Calculated properties

| Crystal | Space group | Case | Theory | Remark | Average electron effective mass [m_e] |
|---|---|---|---|---|---|
| BaLu2PdO5 | P4/mbm | - | r2SCAN meta-GGA | - | 2.70 |
| calcium ytterbium antimonide Ca₂YbSb₂ | P3̄m1 | - | r2SCAN+rVV10 | - | 0.48 |
| bismuth magnesium manganese oxide Bi₂MgMnO₆ | R3 | - | r2SCAN+U | - | 0.98 |
| Sr₃NF₃ | Pm3̄m | - | r2SCAN meta-GGA | - | 0.46 |
| Ca2AgNpO6 | C2/m | - | r2SCAN meta-GGA | - | 3.60 |
| Li4ZrS4 | I-42m | - | HSE06 hybrid DFT | - | 0.71 |
| SrMg2Bi2 | P-3m1 | - | HSE06 + SOC | - | 0.05 |
| copper gold sulfide Cu₃AuS₂ | R32 | uniaxial [0001] strain of +3% | DFT (PBEsol) | - | 0.56 |
| C₁₄H₁₈O₄ | P2₁ | - | r2SCAN+rVV10 | - | 5.00 |
| barium lanthanum uranium sulfide Ba₂LaUS₆ | P2₁/c | - | r2SCAN+rVV10 | - | 7.60 |
| lead metaantimonate (PbSb₂O₆) | P3̄1m | under biaxial strain of -4.5% in the (0001) plane | DFT (PBEsol) | - | 0.35 |
| HgGaTeCl | P3m1 | - | r2SCAN+rVV10 | - | 0.36 |
| lutetium gallium oxide LuGaO₃ | R3̄c | - | r2SCAN meta-GGA | - | 0.40 |
| ordered Al₀.₈Ga₀.₂P | I4̄ | - | vdW-DF3-opt1 | doubtful | 0.33 |
| Ba2In2O5 | Ima2 | -1% biaxial strain in the (001) plane | r2SCAN meta-GGA | - | 0.28 |
| C14H13AgN2O10 | P-1 | - | r2SCAN+rVV10 | - | 8.20 |
| Ba(BrO3)2·H2O | C2/c | - | r2SCAN meta-GGA | - | 1.50 |
| radium titanium fluoride RaTiF₆ | R3̄m | - | r2SCAN meta-GGA | - | 15.00 |
| Ac₂MgN₂Br₂ | I4/mmm | - | r2SCAN+rVV10 | - | 0.50 |
| lead magnesium sulfide Pb₃MgS₄ | P4/mmm | under biaxial strain of +2% in the (001) plane | optB86b-vdW | - | 0.17 |
| ordered NaSe₀.₅S₀.₅ | P6₃mc | under biaxial strain of +0.8% in the (101̄0) plane | vdW-DF2 | - | 0.36 |
| MgHfF6 | C2/m | - | WC | doubtful | 5.56 |
| C14H14N4O6 | P-1 | at 1.5 GPa | DFT-LDA | doubtful | 3.44 |
| PuOCl₄ | I4/m | - | r2SCAN+rVV10 | - | 7.50 |